Computed values

At the r2SCAN meta-GGA level, LaCu4Ga6 (P-6m2) shows a La-site Vzz of -6.18 ×10²¹ V/m², an EFG asymmetry parameter η at the La site of 0.00, a La quadrupolar coupling magnitude of 30.8 MHz and a position of the highest-frequency peak in the lanthanum NQR spectrum of 6.59 MHz.